First-principles data

compound, space group, method, result, experimental value
Sr3SbI3, Pm-3m, r²SCAN+rVV10, hull distance 9 meV atom⁻¹; cohesive energy of the solid 3.61 eV atom⁻¹; mass density 4.35 g/cc; ΔHf (incl. SOC) -1.738 eV atom⁻¹, -
Zn₂AgCaF₈, I-4m2, r2SCAN meta-GGA, hull distance 127 meV atom⁻¹; cohesive energy of the solid 3.81 eV atom⁻¹; mass density 4.17 g/cc, -
La3CuO6, Cmc21, r2SCAN meta-GGA, hull distance 85 meV atom⁻¹; cohesive energy of the solid 6.16 eV atom⁻¹; mass density 6.05 g/cc, -
CsSnSbSe3, P21/m, r²SCAN+rVV10, hull distance 42 meV atom⁻¹; cohesive energy of the solid 3.21 eV atom⁻¹; mass density 5.00 g/cc; ΔHf (incl. SOC) -0.677 eV atom⁻¹, -
K5O2I, Cmcm, r²SCAN+rVV10, hull distance 87 meV atom⁻¹; cohesive energy of the solid 2.74 eV atom⁻¹; mass density 2.48 g/cc; ΔHf (incl. SOC) -1.265 eV atom⁻¹, -
HfSnS4, P2/m, r²SCAN+rVV10, hull distance 60 meV atom⁻¹; cohesive energy of the solid 4.85 eV atom⁻¹; mass density 5.14 g/cc; ΔHf (incl. SOC) -1.100 eV atom⁻¹, -
K2CeMgS4, P2/m, r²SCAN+rVV10, hull distance 32 meV atom⁻¹; cohesive energy of the solid 4.32 eV atom⁻¹; mass density 3.12 g/cc, -
RbIrIO6, P312, r2SCAN meta-GGA, hull distance 62 meV atom⁻¹; cohesive energy of the solid 3.72 eV atom⁻¹; mass density 5.52 g/cc; ΔHf (incl. SOC) -0.817 eV atom⁻¹, -
CdMg₂Cl₆, C2/m, r²SCAN+rVV10, hull distance 7 meV atom⁻¹; cohesive energy of the solid 3.38 eV atom⁻¹; mass density 2.99 g/cc, -
Sn₂Pt₂NbLa, Pmn2₁, r2SCAN meta-GGA, hull distance 19 meV atom⁻¹; cohesive energy of the solid 5.57 eV atom⁻¹; mass density 10.14 g/cc; ΔHf (incl. SOC) -0.859 eV atom⁻¹, -
CoRb₂Br₂F₂, C2/m, r²SCAN+U+rVV10, hull distance 52 meV atom⁻¹; mass density 4.20 g/cc, -
NaMn(CO3)2, P-1, r²SCAN+U, hull distance 0.0 meV atom⁻¹; mass density 3.15 g/cc, -
URb₂S₂Br₂, I4/mmm, r²SCAN+rVV10, hull distance 72 meV atom⁻¹; cohesive energy of the solid 4.23 eV atom⁻¹; mass density 4.38 g/cc, -
Ba4As2O, Cmce, r²SCAN+rVV10, hull distance 0.0 meV atom⁻¹; cohesive energy of the solid 4.36 eV atom⁻¹; mass density 5.21 g/cc, -
Cs2Cu2MgBr6, C2/m, r²SCAN+rVV10, hull distance 48 meV atom⁻¹; cohesive energy of the solid 3.19 eV atom⁻¹; mass density 4.51 g/cc, -
orthorhombic perovskite HfBaS₃, -, r2SCAN meta-GGA, hull distance 0.0 meV atom⁻¹; cohesive energy of the solid 5.59 eV atom⁻¹; mass density 5.55 g/cc; ΔHf (incl. SOC) -2.138 eV atom⁻¹, -
CuCrP₂O₈, P2₁/m, r²SCAN+U, hull distance 64 meV atom⁻¹; mass density 3.82 g/cc, -
Ta₆LuKCl₁₈, R3, r2SCAN meta-GGA, hull distance 0.0 meV atom⁻¹; cohesive energy of the solid 4.69 eV atom⁻¹; mass density 5.05 g/cc; ΔHf (incl. SOC) -1.751 eV atom⁻¹, -
gamma-P3N5, Imm2, r2SCAN meta-GGA, hull distance 88 meV atom⁻¹; cohesive energy of the solid 4.60 eV atom⁻¹; mass density 3.61 g/cc, density = 3.65 g/cm³ (γ)
NpPb₂NaTe₄, P2/m, r²SCAN+rVV10, hull distance 34 meV atom⁻¹; cohesive energy of the solid 3.66 eV atom⁻¹; mass density 7.36 g/cc; ΔHf (incl. SOC) -0.799 eV atom⁻¹, -
CoAsTe, Pbca, r2SCAN meta-GGA, hull distance 0.0 meV atom⁻¹; cohesive energy of the solid 3.51 eV atom⁻¹; mass density 7.96 g/cc; ΔHf (incl. SOC) -0.218 eV atom⁻¹, -
AlAuTe₂, I-42m, r²SCAN+rVV10, hull distance 58 meV atom⁻¹; cohesive energy of the solid 3.43 eV atom⁻¹; mass density 6.40 g/cc; ΔHf (incl. SOC) -0.273 eV atom⁻¹, -
Bi₂BaO₆, P-31m, r2SCAN meta-GGA, hull distance 0.0 meV atom⁻¹; cohesive energy of the solid 4.12 eV atom⁻¹; mass density 6.88 g/cc; ΔHf (incl. SOC) -1.396 eV atom⁻¹, -
Mn₂PbRb₃F₉, P-3m1, r²SCAN+U, hull distance 25 meV atom⁻¹; mass density 4.78 g/cc; ΔHf (incl. SOC) -2.885 eV atom⁻¹, -